compound, symmetry, system, functional, result
alpha-WC, -, "+2.25% biaxial strain in the (10-10) plane, other dimensions held", CHGNet 0.3.0 (machine-learned potential), lowest optical phonon frequency at Γ (imaginary shown as negative) 299.8 cm^-1
wurtzite AlN, P63mc, +2% uniaxial strain along [0001], mBJ, electron band mass 0.33 m₀